Computed values

## rock-salt uranium monoxide
r²SCAN+D3 results
local spin moment on U: 1.68 μ_B